Q: What does r2SCAN give for the Si 2p photoelectron line of CaFe$_{2}$Si$_{2}$ in I4/mmm, tetragonal (reference: silicon, in space group 227)?
A: The BE relative to E$_{F}$ is 98.18 eV, the binding energy shift ΔE$_{B}$ is -0.61 eV, the initial-state CLS is -0.23 eV and the core-hole screening contribution to the binding energy shift is -0.37 eV.

Q: What does r2SCAN give for Ru2Zn6Ga in C2/m?
A: The Ru 4d partial density of states at the Fermi level per eV per Ru atom is 0.67, the Zn 3d partial density of states at the Fermi level per eV per Zn atom is 0.007, the Ga 4s partial density of states at the Fermi level per eV per Ga atom is 0.022 and the Ga 4p partial density of states at the Fermi level per eV per Ga atom is 0.18.

Task: estimate the r2SCAN result for TiNbNH in P3m1.
Answer: adhesion work on the Mg(0001) surface (r2SCAN meta-GGA) 3.17 J/m²

Task: estimate the r2SCAN result for Sc$_{2}$CoNi in Fm$\bar{3}$m, cubic.
Answer: L* 72, a* value 0.00, CIELAB b* (+ yellow, − blue) 4 and C* 4

Task: estimate the HSE06 result for electrons trapped by the film itself in a-Al$_{28.57}$Mg$_{14.29}$O$_{57.14}$ (site-averaged) (remark: this method failed its lab check; a learned potential made the glass).
Answer: Anderson effective correlation energy U for the -1 charge state -0.34 eV

Q: What does HSE06 give for In on Ge's site next to interstitial Li in diamond-cubic Ge in Fd-3m?
A: The pair binding energy (isolated defects minus complex) for (In$_{\mathrm{Ge}}$-Li$_{\mathrm{i}}$) (q = 0) from In$_{\mathrm{Ge}}$ (q = -1) + Li$_{\mathrm{i}}$ (q = +1) is 0.38 eV.

Q: What does r²SCAN+rVV10 give for HgNpGeI$_{6}$ in P312, trigonal?
A: The distance to the convex hull is 129 meV/atom, the cohesion energy is 2.71 eV atom⁻¹, the D$_{calc}$ is 5.39 g/cm^3 and the formation energy with SOC is -0.638 eV atom⁻¹.

Task: estimate the r²SCAN+rVV10 result for TiNbGe$_{4}$ in F222, orthorhombic.
Answer: average volume per atom 15.9 Å³ per atom